First-principles data

Pd13Sb2 in P-1 by DFT (r2SCAN) → unit cell volume (Z = 1) 234.3 Å³
Rb3ScF6 in Fm-3m by DFT (PBEsol) → cell volume 785.7 Å³, number of formula units Z 4
MgTe2Zr in P63/mmc by r2SCAN+rVV10 → volume of the conventional unit cell (Z = 2) 198.7 Å³, volume per atom 24.84 Å³
Cd5STe4 in R3m by PET-OMat-S (machine-learned potential) → unit cell volume (hexagonal axes, 30 atoms) 1026 Å³
SrCaSb2O4Cl2 in Amm2 by DFT (r2SCAN) → unit cell volume 362.0 Å³, number of formula units Z 2, volume per atom 18.10 Å³
BiSb4Tl5 in Cm by DFT (LDA) → volume of the unit cell (Z = 2) 729.8 Å³
MgScSi2 in P4/mmm by DFT (LDA) → conventional cell volume (4 atoms) 64.70 Å³
HgAl2TeSe3 in P1 by r2SCAN+rVV10 → volume of the conventional unit cell 190.7 Å³, number of atoms in the cell 7
PbCdGeS4 in I-4 by DFT (r2SCAN) → cell volume 340.9 Å³, number of formula units Z 2
CdMo2O8Zn in P2 by DFT (PBEsol) → unit cell volume 140.0 Å³, number of formula units Z 1
As4CaSr5 in P-3m1 by PET-MAD-S 1.6 (machine-learned potential) → unit-cell volume 324.2 Å³, number of formula units Z 1
macedonite (O3PbTi) by PET-OMat-S (machine-learned potential) (remark: doubtful: it relaxed to a cell whose proportions differ from the given one's by over 8%) → cell volume 70.22 Å³, number of atoms in the cell 5
Cu2InY in Pmma by DFT (r2SCAN) → volume of the conventional unit cell (8 atoms) 148.9 Å³
Cu3Ga8Ge4 in C2 by DFT (PBEsol) → unit cell volume (Z = 2) 499.3 Å³
BiCl6Cs2Na in Fm-3m by r2SCAN+D4 → unit cell volume (Z = 4) 1270 Å³, volume per atom 31.75 Å³
AgBa2O6Sb in I4/m by DFT (PBEsol) → volume of the conventional unit cell 287.9 Å³, number of atoms in the cell 20
MnRa3S5 in P63/m by r2SCAN+rVV10 → unit cell volume 485.1 Å³, number of formula units Z 2
MgO3Ti in P4mm by r2SCAN+rVV10 → unit-cell volume (Z = 1) 60.98 Å³
Cd3Pt(H2PO3)8·4H2O in P1 by r2SCAN+rVV10 → cell volume V 643.2 Å³, number of formula units Z 1
CSe2 in C2/c by HSE06+D3(BJ) → unit-cell volume 338.8 Å³, number of formula units Z 4
HIN2Sr4 in R-3m by DFT (r2SCAN) → unit cell volume (hexagonal axes) 560.9 Å³, number of formula units Z 3
ordered Sn0.25Ge0.75Te in Cmmm by DFT (PBE) → unit-cell volume (16 atoms) 453.3 Å³, volume per atom 28.33 Å³
AsKS3 in Immm by PET-MAD-S 1.6 (machine-learned potential) → unit cell volume (20 atoms) 554.8 Å³
GeMgZn in P63/mmc by PET-OMAD-S (machine-learned potential) → unit cell volume (Z = 2) 109.9 Å³, volume per atom 18.32 Å³